At the DFT (r2SCAN) level, Y2Rh5SiB2 (space group P4/mbm, No. 127) shows an EFG tensor eigenvalue V_zz for Y of -7.83 ×10²¹ V/m², an yttrium electric field gradient (EFG) asymmetry parameter of 1, an EFG tensor eigenvalue V_zz for Si of 2.75 ×10²¹ V/m², a silicon electric field gradient (EFG) asymmetry parameter of 0.00, an EFG tensor eigenvalue V_zz for B of -0.37 ×10²¹ V/m² and a boron electric field gradient (EFG) asymmetry parameter of 0.05.